First-principles data

We ran DFT (PBEsol) on orthorhombic ZrSi3CGe3 in Amm2 and found that its conventional cell volume (16 atoms) is 258.5 Å³ and its volume per atom is 16.16 Å³.

When tetragonal ZnHgSnGeP4 in I-4 is calculated with AM05, the conventional cell volume (16 atoms) is 359.0 Å³.

When iridium is calculated with DFT-LDA, the conventional cell volume (4 atoms) is 55.53 Å³.

When monoclinic AgHgVO4 in C2/c is calculated with r2SCAN meta-GGA, the conventional cell volume is 407.4 Å³, the number of atoms in the cell is 28 and the volume per atom is 14.55 Å³.

When Mg3CuGa3Ge2 in P-62m is calculated with r2SCAN+SOC, the conventional cell volume (9 atoms) is 156.1 Å³.

When triclinic BaSi7P10 in P1 is calculated with r2SCAN+rVV10, the conventional cell volume (18 atoms) is 367.4 Å³.

We ran PBE+D3(BJ) on trigonal SnPt3S8 in P-3m1 and found that its conventional cell volume is 223.1 Å³ and its number of formula units Z is 1.

When C6H16FeN2O6P2 in P-1 is calculated with r2SCAN+rVV10, the conventional cell volume is 606.5 Å³, the number of atoms in the cell is 66 and the volume per atom is 9.190 Å³.

We ran r2SCAN+U on monoclinic PbCu2O2 in C2/c and found that its conventional cell volume is 302.0 Å³ and its number of atoms in the cell is 20.

We ran HSE06 hybrid DFT on orthorhombic Ga2SSe2 in Imm2 and found that its conventional cell volume (10 atoms) is 246.4 Å³.

When W2MoSi6 in C2/m is calculated with CHGNet 0.3.0 (machine-learned potential), the conventional cell volume is 245.6 Å³ and the number of atoms in the cell is 18.

When hexagonal Cu3GeTe2 in P63/mmc is calculated with rev-vdW-DF2, the conventional cell volume (12 atoms) is 239.4 Å³.

We ran PET-OMat-S (machine-learned potential) on Mg2PtAl in P63/mmc and found that its conventional cell volume (8 atoms) is 143.7 Å³.

When tetragonal KIrSi in P4/nmm is calculated with r2SCAN+rVV10, the conventional cell volume is 138.3 Å³, the number of formula units Z is 2 and the volume per atom is 23.05 Å³.

When cubic KYRuH6 in F-43m is calculated with N12, the conventional cell volume is 372.3 Å³ and the number of formula units Z is 4.

We ran DFT (PBEsol) on cubic BaSrZnWO6 in F-43m and found that its conventional cell volume is 512.2 Å³ and its number of formula units Z is 4.

We ran HSE06 hybrid DFT on hexagonal CsZnAs in P-6m2 and found that its conventional cell volume is 93.54 Å³ and its number of atoms in the cell is 3.

When orthorhombic Cu2BeO3 in Pmmn is calculated with r2SCAN+U+rVV10, the conventional cell volume (Z = 2) is 114.0 Å³.

We ran PET-MAD-S 1.6 (machine-learned potential) on orthorhombic Zr5ScVTe2 in Amm2 and found that its conventional cell volume is 390.3 Å³ and its number of formula units Z is 2.

When monoclinic Sr4Cd2BiSb3 in Cm is calculated with r2SCAN meta-GGA, the conventional cell volume (20 atoms) is 689.5 Å³.

We ran r2SCAN+rVV10 on Mn4Ru2Al3Ga3 in I4/mmm and found that its conventional cell volume is 324.5 Å³, its number of formula units Z is 2 and its volume per atom is 13.52 Å³.

We ran PET-MAD-S 1.6 (machine-learned potential) on cubic Pt7Al in Fm-3m and found that its conventional cell volume is 482.6 Å³ and its number of atoms in the cell is 32.

When monoclinic LiIn2Se3I in Cm is calculated with PET-OMAD-S (machine-learned potential), the conventional cell volume is 410.8 Å³ and the number of formula units Z is 2.

When PbTe in P63/mmc is calculated with DFT-LDA, the conventional cell volume is 163.3 Å³ and the number of atoms in the cell is 4.

We ran vdW-DF-cx on Mg2Y in P6/mmm and found that its conventional cell volume is 77.46 Å³ and its number of atoms in the cell is 3.

When Au2ZnSiTe4 in I-4 is calculated with HSE06 hybrid DFT, the conventional cell volume (16 atoms) is 467.8 Å³.

When L10 FeNi in P4/mmm is calculated with SevenNet-l3i5 (machine-learned potential), the conventional cell volume is 22.52 Å³ and the number of atoms in the cell is 2.

When tetragonal SrCuGe3 in I4mm is calculated with DFT (PBEsol), the conventional cell volume (10 atoms) is 195.0 Å³.

When tetragonal Mg5CdZn4Sn2 in I4/mmm is calculated with PET-OMat-S (machine-learned potential), the conventional cell volume is 484.2 Å³, the number of formula units Z is 2 and the volume per atom is 20.17 Å³.

When monoclinic bismuth disulfide in C2/m is calculated with rev-vdW-DF2, the conventional cell volume (24 atoms) is 574.0 Å³.

When cubic cobalt diselenide is calculated with PET-MAD-S 1.6 (machine-learned potential), the conventional cell volume is 196.5 Å³ and the number of formula units Z is 4.

When monoclinic Ca2Y4HfTiP8 in C2/m is calculated with PET-OMAD-S (machine-learned potential), the conventional cell volume (32 atoms) is 660.1 Å³ and the volume per atom is 20.63 Å³.